Formula & Space group & Functional & Remark & Result \\
\hline
Mg$_{3}$Ni$_{4}$O$_{8}$ & R$\bar{3}$m & r2SCAN+U & - & magnetic moment 0.00 μB/formula unit \\
Cs$_{3}$Co$_{2}$O$_{5}$ & C2/m & r2SCAN+U & the magnetic order is undecided & magnetic moment 0.00 μB per formula unit \\
Cu$_{4}$TiS$_{4}$ & P$\bar{4}$3m & r2SCAN+rVV10 & - & total spin moment 0.00 μB/formula unit \\
AgGe$_{7}$Te$_{16}$ & I$\bar{4}$ & r2SCAN+rVV10 & - & magnetic moment per formula unit 0.00 μB \\
HfTaO3N & Cm & DFT-r2SCAN & - & total magnetic moment 0.00 μB/formula unit \\
Au$_{2}$PbSb & P$\bar{6}$m2 & r2SCAN+rVV10 & - & total spin moment per formula unit 0.00 μB \\
RuO2 & P42/mnm & PBE+D3 & - & net magnetic moment 0.00 μB per formula unit \\
V$_{2}$Pd$_{8}$Al & C2/m & DFT-r2SCAN & - & net moment per formula unit 0.00 μB \\
Y$_{3}$TiN & Pm$\bar{3}$m & DFT-PBEsol & doubtful; another spin order may be lower & magnetic moment 2.61 μB per formula unit \\
L12 triiron aluminide & Pm$\bar{3}$m & DFT-r2SCAN & - & magnetic moment 7.16 μB/formula unit \\
manganese(IV) fluoride (MnF$_{4}$) & I4/mmm & r2SCAN+U & - & net moment 0.00 μB/formula unit \\
La$_{2}$RuMnO$_{6}$ & Fm$\bar{3}$m & DFT-PBE & another spin order may be lower & total magnetic moment per formula unit 4.01 Bohr magnetons \\
Ba$_{2}$Fe$_{5}$O$_{8}$(BO$_{3}$) & P3 & DFT-r2SCAN & - & net moment 5.00 μB/formula unit \\
YFe$_{2}$O$_{4}$ & C2 & DFT-r2SCAN & - & magnetic moment 0.00 μB/formula unit \\
Fe3NbO6 & Cc & DFT-r2SCAN & - & magnetic moment 0.00 μB/formula unit \\
Fe$_{5}$Si & Cmmm & DFT-PBEsol & doubtful: it relaxed to a cell whose proportions differ from the given one's by over 8% & total magnetic moment per formula unit 8.14 μB \\
TiPtSi & F-43m & r2SCAN+rVV10 & - & magnetic moment 0.00 μB/formula unit \\
rhombohedral nickel(III) fluoride & R$\bar{3}$c & TM & - & magnetic moment per formula unit 1.0 μB \\
rock-salt nickelous oxide & - & DFT-PBEsol & not the ground state & magnetic moment per formula unit 1.08 μB \\
K$_{2}$IrTlH$_{6}$ & Fm$\bar{3}$m & DFT-r2SCAN & - & magnetic moment per formula unit 0.00 μB \\
Y$_{6}$AgS$_{4}$ & Cmcm & DFT-r2SCAN & - & total spin moment 0.00 μB/formula unit \\
FeHfN2 & P3m1 & DFT-r2SCAN & - & total magnetic moment per formula unit 4.0 μB \\
Ba$_{3}$CrSn$_{2}$O$_{9}$ & C2/m & r2SCAN+U & - & total spin moment per formula unit 0.00 μB \\
VCr$_{4}$Al$_{2}$C$_{3}$ & R$\bar{3}$m & DFT-r2SCAN & - & magnetic moment 5.17 μB/formula unit \\
InGa2AlBi2Sb2 & Fmm2 & DFT-r2SCAN & - & magnetic moment per formula unit 0.00 μB \\
Ba$_{13}$Au$_{14}$Bi$_{14}$ & R$\bar{3}$m & DFT-r2SCAN & - & magnetic moment 0.00 μB per formula unit \\
CoPt$_{2}$Ni & Pmm2 & HSEsol & doubtful: the cells may be in different spin or electronic states, so their differences needn't come from the stated change; another spin order may be lower & total magnetic moment per formula unit 3.82 Bohr magnetons \\
YTiSbO6 & Pna21 & DFT-r2SCAN & - & total spin moment per formula unit 0.00 μB \\
KMn$_{2}$HTe$_{2}$ & Pmmn & r2SCAN+rVV10 & - & magnetic moment per formula unit 0.00 μB \\
GaHfTe & P4/nmm & r2SCAN+rVV10 & - & magnetic moment per formula unit 0.00 μB \\
TbMgNi & Cmcm & DFT-r2SCAN & 4f moments left out & total magnetic moment per formula unit 0.00 Bohr magnetons \\
CrPt3Se8 & C2/m & DFT-HSE06 & another spin order may be lower & magnetic moment 2.74 μB per formula unit \\